Calculated properties

compound, space group, system, theory, result
bismuth niobate, "Pnna, no. 52", for T = 300 K, r2SCAN, cutoff frequency for 50% of the phonon heat transport 60 cm-1; cutoff frequency for 90% of the phonon heat transport 297 cm-1
Sr2ZnO3, Immm, -, HSE06, calculated Eg^dir 2.47 eV; calculated Eg^SOC 2.41 eV